InMo3F12 (R-3m) by r2SCAN → conventional cell volume (hexagonal axes, 48 atoms) 1006 Å³
Cd5MgSSe5 (R3) by r2SCAN → conventional cell volume (hexagonal axes, 36 atoms) 1001 Å³
Sc5Si3 (P63/mcm) by r2SCAN → conventional cell volume 314.4 Å³, number of formula units Z 2
K2Na2SnO4 (C2/m) by r2SCAN+D3(BJ) → conventional cell volume (18 atoms) 280.5 Å³
Cu16Zn8Sn8OTe7Se24 (Cm) by HSEsol → conventional cell volume (Z = 2) 3003 Å³, volume per atom 23.46 Å³
PdNi5 (Cmmm) by MACE-MPA-0 (machine-learned potential) → conventional cell volume (12 atoms) 140.7 Å³, volume per atom 11.73 Å³
NbTaW4 (Cmmm) by optB86b-vdW → conventional cell volume 197.7 Å³, number of atoms in the cell 12
LaYSe2 (P4/mmm) by PET-OMAD-S (machine-learned potential) → conventional cell volume (Z = 1) 100.7 Å³
rutile vanadium dioxide (P42/mnm) by MACE-MPA-0 (machine-learned potential) (remark: doubtful: it relaxed to a cell whose proportions differ from the given one's by over 8%) → conventional cell volume 62.02 Å³, number of atoms in the cell 6
Cs4NaPbNS3 (P1) by r2SCAN → conventional cell volume (Z = 3) 1091 Å³
CaZn (Pm-3m) by HSE12s → conventional cell volume 52.16 Å³, number of formula units Z 1
Mn5O8 (C2/m) by r2SCAN → conventional cell volume 268.1 Å³, number of atoms in the cell 26
akimotoite (magnesium metasilicate) by PBEsol → conventional cell volume (hexagonal axes) 265.1 Å³, number of atoms in the cell 30
Mg3ZnSe4 (I-42m) by r2SCAN+rVV10 → conventional cell volume 401.9 Å³, number of formula units Z 2
CrTeO6 (P4mm) by PBEsol → conventional cell volume 103.1 Å³, number of formula units Z 1
CsMnCrSe2 (P42/mmc) by r2SCAN → conventional cell volume (10 atoms) 265.4 Å³
AlB2-type tantalum diboride (P6/mmm) by PBEsol → conventional cell volume 27.09 Å³, number of atoms in the cell 3
B2NP (P3m1) by PBEsol → conventional cell volume 34.76 Å³, number of atoms in the cell 4, volume per atom 8.691 Å³
TiAl7 (Fm-3m) by r2SCAN → conventional cell volume (Z = 4) 507.5 Å³, volume per atom 15.86 Å³
Ru7Pt (P-6m2) by PBEsol → conventional cell volume (Z = 1) 108.4 Å³
Cu2HgGeS4 (P1) by MACE-MPA-0 (machine-learned potential) → conventional cell volume (Z = 2) 332.8 Å³
Li2BaF4 (I422) by r2SCAN → conventional cell volume (Z = 2) 199.8 Å³, volume per atom 14.27 Å³
Pt2B (P63/mmc) by r2SCAN-L → conventional cell volume 78.34 Å³, number of atoms in the cell 6
WFe4Ru (F-43m) by r2SCAN → conventional cell volume (Z = 4) 300.2 Å³
YPd2Si2 (I4/mmm) by PBEsol → conventional cell volume 166.2 Å³, number of formula units Z 2
ErMnSi (Pnma) by r2SCAN → conventional cell volume (Z = 4) 222.1 Å³
2H-CuAlO2 (P63/mmc) by PW91 → conventional cell volume 82.09 Å³, number of formula units Z 2
MnRu2Ga3 (P4/mmm) by r2SCAN → conventional cell volume 82.74 Å³, number of formula units Z 1, volume per atom 13.79 Å³
LaWF6 (Fm-3m) by HSE06 → conventional cell volume (32 atoms) 666.8 Å³, volume per atom 20.84 Å³
CoPdSi (P-62m) by r2SCAN → conventional cell volume (9 atoms) 113.9 Å³
Ag2ZnSiS2Te2 (Fmm2) by SevenNet-0 (machine-learned potential) → conventional cell volume (32 atoms) 822.9 Å³
In2GaBNP3 (P1) by r2SCAN → conventional cell volume (Z = 1) 140.4 Å³